First-principles data

formula  case  functional  mean lattice thermal conductivity in grains of 20 nm at 300 K by the Boltzmann equation in r2SCAN, with one element's mass changed [W/(m K)]
rocksaline MgMoN2  temperature: 300, grain: 20, mass of: Mg, mass: 47.9  Boltzmann equation in r2SCAN, with Mg's mass set to 47.9  13.44